DFT results

La3Ru4P4 (space group Immm, orthorhombic)
functional: r2SCAN meta-GGA
imaginary part of the interband dielectric function at 3 eV: 15
imaginary part of the interband dielectric function at 5 eV: 8.7

NbVCrFe (space group F-43m, cubic)
functional: r2SCAN meta-GGA
imaginary part of the interband dielectric function at 0.5 eV: 66
imaginary part of the interband dielectric function at 0.75 eV: 43
imaginary part of the interband dielectric function at 1 eV: 48
imaginary part of the interband dielectric function at 1.25 eV: 43
imaginary part of the interband dielectric function at 1.5 eV: 30
imaginary part of the interband dielectric function at 2 eV: 26

Y2PtAg (space group Pmc21, orthorhombic)
functional: r2SCAN meta-GGA
imaginary part of the interband dielectric function at 3 eV: 8.2
imaginary part of the interband dielectric function at 5 eV: 5.9

MgTi2Pd9 (space group P4/mmm, tetragonal)
functional: r2SCAN meta-GGA
imaginary part of the interband dielectric function at 0.5 eV: 34
imaginary part of the interband dielectric function at 0.75 eV: 15
imaginary part of the interband dielectric function at 1 eV: 21
imaginary part of the interband dielectric function at 1.25 eV: 35
imaginary part of the interband dielectric function at 1.5 eV: 46
imaginary part of the interband dielectric function at 2 eV: 42

HfZnAl (space group P63/mmc, hexagonal)
functional: r2SCAN meta-GGA
imaginary part of the interband dielectric function at 3 eV: 16
imaginary part of the interband dielectric function at 5 eV: 12

Ba2PdPt (space group P21/m, monoclinic)
functional: r2SCAN meta-GGA
imaginary part of the interband dielectric function at 0.5 eV: 27
imaginary part of the interband dielectric function at 0.75 eV: 22
imaginary part of the interband dielectric function at 1 eV: 21
imaginary part of the interband dielectric function at 1.25 eV: 20
imaginary part of the interband dielectric function at 1.5 eV: 16
imaginary part of the interband dielectric function at 2 eV: 11

Sc6Ag5Au (space group Cmmm, orthorhombic)
functional: r2SCAN meta-GGA
imaginary part of the interband dielectric function at 0.5 eV: 69
imaginary part of the interband dielectric function at 0.75 eV: 20
imaginary part of the interband dielectric function at 1 eV: 8.2
imaginary part of the interband dielectric function at 1.25 eV: 7.6
imaginary part of the interband dielectric function at 1.5 eV: 7.3
imaginary part of the interband dielectric function at 2 eV: 5.6

TaRh3Zn2 (space group Cmmm)
functional: r2SCAN meta-GGA
imaginary part of the interband dielectric function at 0.5 eV: 44
imaginary part of the interband dielectric function at 0.75 eV: 35
imaginary part of the interband dielectric function at 1 eV: 30
imaginary part of the interband dielectric function at 1.25 eV: 23
imaginary part of the interband dielectric function at 1.5 eV: 20
imaginary part of the interband dielectric function at 2 eV: 19

Ca3Ir2Zn (space group R-3c, rhombohedral)
functional: r2SCAN meta-GGA
imaginary part of the interband dielectric function at 0.5 eV: 9.8
imaginary part of the interband dielectric function at 0.75 eV: 8.6
imaginary part of the interband dielectric function at 1 eV: 11
imaginary part of the interband dielectric function at 1.25 eV: 13
imaginary part of the interband dielectric function at 1.5 eV: 16
imaginary part of the interband dielectric function at 2 eV: 11

B2 ZrPt
functional: r2SCAN meta-GGA
imaginary part of the interband dielectric function at 0.5 eV: 45
imaginary part of the interband dielectric function at 0.75 eV: 38
imaginary part of the interband dielectric function at 1 eV: 29
imaginary part of the interband dielectric function at 1.25 eV: 20
imaginary part of the interband dielectric function at 1.5 eV: 14
imaginary part of the interband dielectric function at 2 eV: 8.0

MgCrIr2 (space group P4/mmm, tetragonal)
functional: r2SCAN meta-GGA
imaginary part of the interband dielectric function at 3 eV: 21
imaginary part of the interband dielectric function at 5 eV: 11

Sr2CaPt7Al2 (space group R-3m, rhombohedral)
functional: r2SCAN meta-GGA
imaginary part of the interband dielectric function at 0.5 eV: 73
imaginary part of the interband dielectric function at 0.75 eV: 56
imaginary part of the interband dielectric function at 1 eV: 42
imaginary part of the interband dielectric function at 1.25 eV: 42
imaginary part of the interband dielectric function at 1.5 eV: 27
imaginary part of the interband dielectric function at 2 eV: 17

Mg5AgAu4 (space group P4/mmm)
functional: r2SCAN meta-GGA
imaginary part of the interband dielectric function at 3 eV: 2.6
imaginary part of the interband dielectric function at 5 eV: 2.9

In7Ga2Bi2 (space group C2/m, monoclinic)
functional: r2SCAN meta-GGA
imaginary part of the interband dielectric function at 0.5 eV: 216
imaginary part of the interband dielectric function at 0.75 eV: 129
imaginary part of the interband dielectric function at 1 eV: 83
imaginary part of the interband dielectric function at 1.25 eV: 58
imaginary part of the interband dielectric function at 1.5 eV: 40
imaginary part of the interband dielectric function at 2 eV: 24

La2ZnGa (space group P4/mmm, tetragonal)
functional: r2SCAN meta-GGA
imaginary part of the interband dielectric function at 3 eV: 9.7
imaginary part of the interband dielectric function at 5 eV: 6.3

Mg2Ru2Ga (space group P4/mbm)
functional: r2SCAN meta-GGA
imaginary part of the interband dielectric function at 0.5 eV: 34
imaginary part of the interband dielectric function at 0.75 eV: 24
imaginary part of the interband dielectric function at 1 eV: 17
imaginary part of the interband dielectric function at 1.25 eV: 18
imaginary part of the interband dielectric function at 1.5 eV: 22
imaginary part of the interband dielectric function at 2 eV: 19

Lu5Pt3 (space group P63/mcm, hexagonal)
functional: r2SCAN meta-GGA
imaginary part of the interband dielectric function at 3 eV: 8.2
imaginary part of the interband dielectric function at 5 eV: 7.6

PdPtCu2 (space group P4/mmm)
functional: r2SCAN meta-GGA
imaginary part of the interband dielectric function at 0.5 eV: 43
imaginary part of the interband dielectric function at 0.75 eV: 31
imaginary part of the interband dielectric function at 1 eV: 25
imaginary part of the interband dielectric function at 1.25 eV: 24
imaginary part of the interband dielectric function at 1.5 eV: 22
imaginary part of the interband dielectric function at 2 eV: 20

RuB4 (space group Pmmn)
functional: r2SCAN meta-GGA
imaginary part of the interband dielectric function at 0.5 eV: 5.9
imaginary part of the interband dielectric function at 0.75 eV: 3.1
imaginary part of the interband dielectric function at 1 eV: 2.5
imaginary part of the interband dielectric function at 1.25 eV: 3.2
imaginary part of the interband dielectric function at 1.5 eV: 3.5
imaginary part of the interband dielectric function at 2 eV: 8.0

BiPtInO6 (space group P42nm, tetragonal)
functional: r2SCAN meta-GGA
imaginary part of the interband dielectric function at 3 eV: 6.0
imaginary part of the interband dielectric function at 5 eV: 4.9

LaRh6Sn3Si (space group P-6m2, hexagonal)
functional: r2SCAN meta-GGA
imaginary part of the interband dielectric function at 3 eV: 14
imaginary part of the interband dielectric function at 5 eV: 9.0

Nb4BBi2 (space group I4/m)
functional: r2SCAN meta-GGA
imaginary part of the interband dielectric function at 3 eV: 17
imaginary part of the interband dielectric function at 5 eV: 13

Th3Pd4 (space group R-3, rhombohedral)
functional: r2SCAN meta-GGA
imaginary part of the interband dielectric function at 3 eV: 11
imaginary part of the interband dielectric function at 5 eV: 11

ScMgAg3 (space group Cmcm)
functional: r2SCAN meta-GGA
imaginary part of the interband dielectric function at 0.5 eV: 68
imaginary part of the interband dielectric function at 0.75 eV: 43
imaginary part of the interband dielectric function at 1 eV: 43
imaginary part of the interband dielectric function at 1.25 eV: 23
imaginary part of the interband dielectric function at 1.5 eV: 16
imaginary part of the interband dielectric function at 2 eV: 12